Simulation summary

* K5NaO2Po (P4/mmm, tetragonal): r²SCAN+D3(BJ)-ATM (remark: doubtful) static dielectric constant 6.9
* Ba2CmReO6 (Fm-3m, cubic): DFT-r2SCAN imaginary dielectric function ε2 (interband only) at 3 eV 1.7, imaginary dielectric function ε2 (interband only) at 5 eV 3.9
* Ti4GaGe7 (I-4m2): DFT-r2SCAN reflectivity at 450 nm 54 %, reflectivity at 550 nm 55 %, reflectivity at 633 nm 54 %, reflectivity at 650 nm 55 %
* plumbic chloride (PbCl4) (I-42m, tetragonal), pressurized to 4.5 GPa: sX-LDA lowest zone-center optical phonon frequency (negative if imaginary) 66.85 cm⁻¹
* La5ScZn6 (Immm, orthorhombic): DFT-r2SCAN electric field gradient Vzz at Sc 1.58 ×10²¹ V/m², (Vxx − Vyy)/Vzz at the Sc site 0.60, magnitude of CQ(Sc) 8.39 MHz, highest pure quadrupole resonance frequency of scandium 1.73 MHz
* AgPt4Sb3Sr2 (P-4m2, tetragonal), uniaxially strained by -3% along [001]: OFR2 energy relative to the unstrained structure 3.518 meV per atom, σ (uniaxial, tension positive) -1.862 GPa
* In3Pd2Zr3 (P-62m, hexagonal): DFT-r2SCAN Zr 4d orbital occupancy per atom 3.0, occupied Zr 4d band center relative to the Fermi level -2.26 eV, Pd 4d orbital occupancy per atom 9.1, occupied Pd 4d band center relative to the Fermi level -4.06 eV, In 5s orbital occupancy per atom 1.1, occupied In 5s band center relative to the Fermi level -6.00 eV
* R-3m SrSn2As2(0001) on Pmmn Cu3Sn(021): r²SCAN+rVV10 interfacial work of separation 0.78 J m-2, minimum distance across the interface d_min 2.52 Å, CPD -0.77 eV
* IrPdSn4 (P4/mmm, tetragonal): DFT-r2SCAN imaginary dielectric function ε2 (interband only) at 3 eV 13, imaginary dielectric function ε2 (interband only) at 5 eV 9.6
* BiCm3Sn4O14 (R-3m, rhombohedral): DFT-r2SCAN avg. Bader charge (Bi) 1.99 e, ⟨q_Bader⟩(Cm) 2.16 e, avg. Bader charge (Sn) 2.57 e, avg. Bader charge (O) -1.34 e
* amorphous Y2O3, Ge on Y's site, mean over sites: DFT-HSE06 (remark: this method failed its lab check; a learned potential made the glass) Anderson effective correlation energy U for the 0 charge state -1.64 eV
* La2RhPd3As4 (P-4m2): DFT-r2SCAN reflectivity at 450 nm 46 %, reflectivity at 550 nm 45 %, reflectivity at 633 nm 43 %, reflectivity at 650 nm 44 %
* TaWGe (P-62m): PET-OMat-S (machine-learned potential) average volume per atom 16.2 Å^3/atom
* As4Sr3 (Fdd2, orthorhombic), at 600 kelvin: r²SCAN+rVV10 κL 0.99 W/m·K, lattice thermal conductivity without isotope scattering 0.99 W/m·K, lattice thermal conductivity including grain-boundary scattering (100 nm grains) 0.82 W/m·K, thermal diffusivity of the lattice 0.68 mm²/s, volumetric specific heat at constant volume 1.45 MJ/(m³ K), anharmonic linewidth/frequency (heat-capacity-weighted, %) 4.0
* B3AsSe2 (P-3m1): DFT-HSE06 theoretical lowest direct bandgap 2.14 eV
* Ti6C3N2 (C2/m), -3% biaxial strain in the (010) plane: DFT-PBEsol average DOS within approximately ±0.4 eV of the Fermi level 0.334 states/eV per atom, energy relative to the unstrained structure 32.34 meV per atom, ⟨σ∥⟩ (tension positive) -16.86 GPa
* LaSiBO5 (P31), Be on B's site: r²SCAN with HSE06 band edges number of unpaired spins in charge state +1 0.00, number of unpaired spins in charge state 0 1, number of unpaired spins in charge state -1 0.00
* Ba4Ru3NbO12 (R-3m): DFT-r2SCAN density of electronic states at εF 0.26 per eV per atom
* Pb3SnSe2Te2 (R3m): DFT-HSE06 theoretical minimum direct energy gap 0.754 eV
* Au3SiSn2 (C2/c, monoclinic): DFT-r2SCAN ρλ figure of merit along the worst transport axis 22.9 ×10⁻¹⁶ Ω m²
* krieselite (Al2F2GeO4), (110) surface, terminated by half a plane of O over Al, O, O, GeF2, AlO, AlO, GeF2, O, O, Al and 2 O, from the bulk band edges: DFT-r2SCAN surface ionization potential (IP) 8.32 eV
* AuPd12Sn3 (P4/mmm, tetragonal): DFT-r2SCAN Pd–Sn nearest-neighbor distance 2.77 Å, dNN(Pd–Pd) 2.81 Å, Pd–Au nearest-neighbor distance 2.82 Å
* F6MgV (C2/m, monoclinic), under biaxial strain of +2% in the (100) plane: DFT-r2SCAN largest F–ligand distance in the first coordination shell 1.984 Å, lattice strain perpendicular to the (100) planes -0.389 %
* inverse spinel magnesium orthostannate (Imma, orthorhombic), aluminum dopant on a magnesium site (AlMg), 4c position, (x, y, z) = (0.25, 0.25, 0.25), growth chemical potentials minimizing the defect's E_form: r²SCAN with HSE06 band edges defect formation energy ΔHD,q (q = +1, EF = EV) -2.88 eV, defect formation energy ΔHD,q (q = 0, EF = EV) 1.53 eV
* Mg2HfZr2 (I4/mmm): DFT-r2SCAN density of electronic states at εF 0.69 per eV per atom
* Ca3Ir2Au (P4/mmm): DFT-HSE06 formation energy from the elements -0.30 eV/atom
* La2MgNiO6 (R-3, rhombohedral), lithium dopant on a magnesium site (LiMg): r²SCAN with HSE06 band edges trap level Et − Ev (+/0) 0.34 eV, donor ionization energy (+/0) 2.33 eV, trap depth Ec − Et (0/−) 2.31 eV
* ClO2Rb5 (I4/mcm, tetragonal): DFT-HSE06 theoretical electronic band gap 2.39 eV
* HINa2O (P21/m, monoclinic): r²SCAN shifted to the HSE06 gap energy at which direct absorption first reaches 1 per micrometre 4.07 eV, theoretical blueshift of the absorption onset from the bandgap 0.20 eV, energy at which direct absorption first reaches 10 per micrometre 5.50 eV, α_direct at λ = 589 nm 0.00 per μm, theoretical maximum power conversion efficiency of a 0.5 μm thick solar cell from direct absorption 0.1 %
* V6Mo5Sb (Immm): DFT-r2SCAN 11 component of the elastic stiffness tensor in Voigt notation 321 GPa, 12 component of the elastic stiffness tensor in Voigt notation 153 GPa, 13 component of the elastic stiffness tensor in Voigt notation 185 GPa, 22 component of the elastic stiffness tensor in Voigt notation 361 GPa, 23 component of the elastic stiffness tensor in Voigt notation 152 GPa, 33 component of the elastic stiffness tensor in Voigt notation 332 GPa
* Ca2Hf3O8 (C2/m), electrons: r²SCAN + spin-orbit coupling S (900 K, doping 1e+18 cm⁻³) -682 μV/K, S (900 K, doping 1e+19 cm⁻³) -484 μV/K, S (900 K, doping 1e+20 cm⁻³) -292 μV/K, S (900 K, doping 1e+21 cm⁻³) -137 μV/K
* Ag3Br2Cl6W (C2/m, monoclinic): DFT-HSE06 theoretical electronic band gap 0.15 eV